DFT results

Compound, Symmetry, Theory, Visible light transmittance of a 10 nm film [%], Width of the photon-energy range with hyperbolic dispersion [eV], Average interband ε₂ between 800 and 2500 nm
intermetallic Sr3Ca12Al, "P4/mmm, No. 123", r2SCAN, 60, 0.00, 24
Y4CNS2, "P-3m1, No. 164", r2SCAN, 53, 0.22, 3.3
Sc3N2S, P-3m1, r2SCAN, 82, 0.63, 9.0
intermetallic BaCu2Ga, "R-3m, No. 166", r2SCAN, 45, 0.00, 18
intermetallic Sr2AuZn, "P2_1/m, No. 11", r2SCAN, 52, 0.00, 33
potassium strontium indium arsenide K2SrInAs2, "Pmc2_1, No. 26", r2SCAN+rVV10, 49, 0.50, 3.5
osmium oxide OsO2, "P4_2/mnm, No. 136", r2SCAN, 76, 0.00, 28
La6PSe2S3, "C2/m, No. 12", r2SCAN+rVV10, 79, 0.00, 6.7
barium bismuth sulfide Ba2BiS3, "Immm, No. 71", r2SCAN+rVV10, 50, 1.22, 0.11
ordered ScHf1.5Zr0.5N3, "C2/m, No. 12", r2SCAN, 80, 0.00, 18
intermetallic SrCu2Ga, "P6_3/mmc, No. 194", r2SCAN, 47, 0.20, 16
InBa3Sb2O9, "P-3m1, No. 164", r2SCAN, 92, 0.72, 0.96
intermetallic Pd2Cu2Al3, "R-3m, No. 166", r2SCAN, 57, 0.00, 8.5
strontium aluminum germanide Sr3Al2Ge2, "Immm, No. 71", r2SCAN, 28, 0.36, 7.3
CuGeSe3, P21/m, r2SCAN+rVV10, 56, 0.74, 2.5
Ca4Au, Fdd2, r2SCAN, 59, 0.00, 29
intermetallic Ca5CuAu2, "Pbam, No. 55", r2SCAN, 44, 0.00, 33
intermetallic K3Hg4, "Immm, No. 71", r2SCAN, 74, 0.38, 11
cesium palladium gold bromide Cs2PdAuBr6, "I4/mmm, No. 139", r2SCAN+rVV10, 75, 0.33, 7.0
magnesium zirconium nitride MgZr2N3, "Pnma, No. 62", r2SCAN, 84, 0.00, 7.9
intermetallic RhGaAl, "I4mm, No. 107", r2SCAN, 29, 0.00, 3.6